Computed values

compound & symmetry & method & result \\
\hline
H1 K1 & P6$_{3}$/mmc, #194 & DFT (PBEsol) & unit cell volume 85.55 Å³; number of formula units Z 2; volume per atom 21.39 Å³ \\
C7 Hf1 Ti6 & R-3m, #166 & DFT (PBE) & unit cell volume (hexagonal axes, Z = 3) 442.3 Å³ \\
Mg3 P1 Sb1 & P3m1, #156 & PET-MAD-S 1.6+D3(BJ) (machine-learned potential) & unit cell volume (5 atoms) 110.8 Å³ \\
Cs2RbMnO4 & Imm2 & r2SCAN meta-GGA & unit cell volume 363.5 Å³; number of atoms in the cell 16 \\
Mg6CuAl & Amm2 & OFR2 & unit cell volume 305.9 Å³; number of atoms in the cell 16; volume per atom 19.12 Å³ \\
Ga1 P1 & P-6m2, #187 & DFT-LDA & unit cell volume 33.59 Å³; number of formula units Z 1 \\
Ta2Cd6SnC & R-3m & DFT (PBEsol) & unit cell volume (hexagonal axes) 575.7 Å³; number of formula units Z 3 \\
Hf3Cr3AsP2 & P-62m & DFT (PBEsol) & unit cell volume 128.6 Å³; number of atoms in the cell 9 \\
rock-salt ScN & - & r2SCAN meta-GGA & unit cell volume 91.00 Å³; number of atoms in the cell 8; volume per atom 11.38 Å³ \\
B1 Cu2 Ga1 Se4 & Ama2, #40 & PET-MAD-S 1.6 (machine-learned potential) & unit cell volume (Z = 4) 621.6 Å³ \\
Br1 I1 In2 Te2 & Cm, #8 & rVV10 & unit cell volume 451.8 Å³; number of atoms in the cell 12; volume per atom 37.65 Å³ \\
Ca1 Pd1 Tl2 & Cmcm, #63 & r2SCAN meta-GGA & unit cell volume (16 atoms) 384.8 Å³ \\
Nb1 O3 Rb1 & P4mm, #99 & PET-OMAD-S (machine-learned potential) & unit cell volume 80.21 Å³; number of atoms in the cell 5 \\
Pd1 Pt3 Sb4 Sc4 & P-43m, #215 & MACE-MPA-0 (machine-learned potential) & unit cell volume 259.1 Å³; number of formula units Z 1 \\
Al3 As2 In3 Sb4 & P3m1, #156 & DFT (PBEsol) & unit cell volume (12 atoms) 356.9 Å³; volume per atom 29.74 Å³ \\
As5 Cd4 P3 & P2, #3 & DFT (PBEsol) & unit cell volume 282.2 Å³; number of formula units Z 1; volume per atom 23.52 Å³ \\